DFT results

L10 PtFe by GGA-PBEsol -> unit-cell volume 26.81 Å³, number of atoms in the cell 2, volume per atom 13.41 Å³
NpNiLi₂O₆ (P1) by r2SCAN+U -> unit-cell volume 104.8 Å³, number of atoms in the cell 10
GaNi₂Sc₃ (P4/mmm) by BEEF-vdW -> unit-cell volume 102.1 Å³, number of formula units Z 1
Zn₆Te₅Se (Cm) by PET-MAD-S 1.6 (machine-learned potential) -> unit-cell volume (Z = 2) 660.4 Å³
Ir₄ZrHf₃Ca₂ (C222) by r2SCAN+SOC -> unit-cell volume 440.1 Å³, number of formula units Z 2, volume per atom 22.01 Å³
Sn₄AuCo (P4/mmm) by HSE06 hybrid DFT -> unit-cell volume 131.7 Å³, number of atoms in the cell 6
NiZrSi (Pnma) by MACE-MPA-0 (machine-learned potential) -> unit-cell volume 181.7 Å³, number of formula units Z 4, volume per atom 15.14 Å³
WRb₂As₂ (Ibam) by r2SCAN meta-GGA -> unit-cell volume (20 atoms) 662.4 Å³
VMgO₃ (Cmcm) by r2SCAN+rVV10 -> unit-cell volume 275.4 Å³, number of atoms in the cell 20, volume per atom 13.77 Å³
Tl8HgS4 (R-3m) by r2SCAN+rVV10 -> unit-cell volume (hexagonal axes, Z = 3) 1232 Å³
Zn₄HfY₃ (P4/mmm) by GGA-PBEsol -> unit-cell volume 164.4 Å³, number of atoms in the cell 8, volume per atom 20.55 Å³
Mg₂AgAu (P4/mmm) by GGA-PBEsol -> unit-cell volume 69.70 Å³, number of atoms in the cell 4
Mg2TaN3 (Cmc21) by r2SCAN meta-GGA -> unit-cell volume (Z = 4) 316.3 Å³, volume per atom 13.18 Å³
Sb₂Ga₃AlP₆ (P1) by GGA-PBE -> unit-cell volume (12 atoms) 266.8 Å³
AlSc₂Ga₃N₆ (P31m) by MACE-MPA-0 (machine-learned potential) -> unit-cell volume (12 atoms) 148.3 Å³
W₃Ta₂ (C2/m) by GGA-PBE -> unit-cell volume 167.2 Å³, number of atoms in the cell 10
Cs4Au2AsP (Amm2) by r2SCAN meta-GGA -> unit-cell volume (16 atoms) 579.1 Å³, volume per atom 36.19 Å³
CuSn (P21/m) by HSE06 hybrid DFT -> unit-cell volume 74.38 Å³, number of atoms in the cell 4, volume per atom 18.59 Å³
Ir₃Mn (P6₃/mmc) by r2SCAN meta-GGA -> unit-cell volume 111.1 Å³, number of atoms in the cell 8
InAgSe₂ (P3m1) by GGA-PBEsol -> unit-cell volume (Z = 1) 110.2 Å³
Pb₂BaTe₃ (P-3m1) by HSE06 hybrid DFT -> unit-cell volume 224.8 Å³, number of atoms in the cell 6
IrCeSi (I4₁md) by HSE06 hybrid DFT -> unit-cell volume 236.1 Å³, number of formula units Z 4, volume per atom 19.67 Å³
BiNaK₂ (F-43m) by GGA-PBEsol -> unit-cell volume (16 atoms) 549.0 Å³
Ir₂SrO₆ (C2/m) by r2SCAN meta-GGA -> unit-cell volume (18 atoms) 252.9 Å³
PdLa₆I₁₀ (P-3m1) by r2SCAN+rVV10 -> unit-cell volume (17 atoms) 663.7 Å³
W₂Sr₃O₉ (R-3m) by PET-MAD-S 1.6+D3(BJ) (machine-learned potential) -> unit-cell volume (hexagonal axes) 532.2 Å³, number of atoms in the cell 42
C54 NbSi₂ by GGA-PBEsol -> unit-cell volume 346.3 Å³, number of formula units Z 8
MoVTlBr₆ (Cm) by r2SCAN+U+rVV10 -> unit-cell volume (18 atoms) 570.8 Å³, volume per atom 31.71 Å³
delta′-NbN by LAK -> unit-cell volume (4 atoms) 43.82 Å³
RuCs₄O₄ (C2/m) by HSE06 hybrid DFT -> unit-cell volume (Z = 2) 452.0 Å³
NbSSe (P6₃mc) by rev-vdW-DF2 -> unit-cell volume 123.6 Å³, number of atoms in the cell 6, volume per atom 20.60 Å³
W₅Ta₂ (C2/m) by r2SCAN meta-GGA -> unit-cell volume (14 atoms) 229.5 Å³, volume per atom 16.39 Å³